Simulation summary

CoTi2Te4 (C2/m) by r²SCAN+SOC → Co orbital moment for magnetization along the b axis 0.073 μ_B, Ti orbital moment for magnetization along the b axis -0.008 μ_B